Computed values

Formula; Symmetry; Theory; Theoretical minimum direct band gap [eV]
Hg3PbTe4; P-43m, No. 215; r2SCAN0; 1.783